Simulation summary

formula  symmetry  case  theory  result
AuNi2InSn4  P-3m1  -  r2SCAN+SOC  DOS near EF (about ±0.2 eV) 0.400 states/eV per atom
Ta7Co  Pm-3  -  DFT-r2SCAN  DOS near EF (about ±0.2 eV) 0.920 states/eV per atom
Ga2Cr5Ti  P-4m2  +3% [100] uniaxial strain  DFT-r2SCAN  DOS near EF (about ±0.2 eV) 0.699 states/eV per atom; strain energy 9.639 meV per atom; longitudinal stress in uniaxial tension (+) or compression (−) 8.649 GPa
ε-Co3N  -  (11-20) in-plane biaxial strain of -1.5%, no out-of-plane cell relaxation  DFT-HSE06  DOS near EF (about ±0.2 eV) 0.094 states/eV per atom; spin polarization near the Fermi level 31.18 %; max. atomic spin moment ms 1.456 μ_B
Ni2Si  Fm-3m  in the unit cell of Ir2Si  DFT-HSE06  DOS near EF (about ±0.2 eV) 0.349 states/eV per atom; spin polarization near the Fermi level 37.53 %; max. atomic spin moment ms 0.306 μ_B
Au5Mn  P-62m  +2.25% shear, axes [0001] and [1-100]  MS-PBEl  DOS near EF (about ±0.2 eV) 0.348 states/eV per atom; spin polarization near the Fermi level -18.33 %; max. atomic spin moment ms 4.250 μ_B
GaRh2BaAs  I4mm  (100) in-plane biaxial strain of +1%, no out-of-plane cell relaxation  LAK  DOS near EF (about ±0.2 eV) 0.261 states/eV per atom
Mn2CoZn  P4mm  -  DFT-HSE06  DOS near EF (about ±0.2 eV) 0.319 states/eV per atom; spin polarization near the Fermi level -26.19 %; max. atomic spin moment ms 4.505 μ_B